According to HISS, chromium triiodide (CrI3) (R-3) has a total spin moment per formula unit of 3.0 μB.
According to r2SCAN, KSrPtO3 (C2/m) has a total spin moment of 0.00 μB/formula unit.
According to r2SCAN+rVV10, Cs2PtCl4F (P4/mmm) has a total magnetic moment of 0.00 μB per formula unit.
At the HSE06 level, BeCdSi2P4 (I-4) shows a total magnetic moment of 0.00 μB/formula unit.
At the r2SCAN level, TiWSi4 (F222) shows a net moment of 0.00 μB/formula unit.
According to MS2, B27 iron monoboride (remark: in its own antiferromagnetic order) has a magnetic moment of 0.00 μB per formula unit.
At the PBEsol level, Hf2MoB2 (P4/mbm) shows a net moment m per formula unit of 0.00 μ_B.
At the MS1 level, RbFeCl3 (Pm-3m) shows a net moment per formula unit of 0.00 μB.
At the r2SCAN level, Ac3ScO6 (P21/c) shows a total magnetic moment of 0.00 μB per formula unit.
At the rev-vdW-DF2 level, WSiP3 (R3m) shows a total magnetic moment per formula unit of 0.00 μB.
At the r2SCAN level, UNi3B2 (P6/mmm) (remark: the magnetic order is undecided) shows a net moment per formula unit of 3.0 μB.
According to r2SCAN+rVV10, Li2Mn2PN (P4mm) has a net moment of 0.00 μB/formula unit.